DFT results

formula, space group, system, functional, S at carrier concentration 1e+18 cm⁻³ and T = 300 K [μV K⁻¹], S at carrier concentration 1e+19 cm⁻³ and T = 300 K [μV K⁻¹], S at carrier concentration 1e+20 cm⁻³ and T = 300 K [μV K⁻¹], S at carrier concentration 1e+21 cm⁻³ and T = 300 K [μV K⁻¹]
Y2CF2, P-3m1, electrons, r2SCAN + SOC, -542, -345, -161, -45
In3SbS6, P21/m, conduction-band electrons, HSE06 + SOC, -542, -345, -154, -46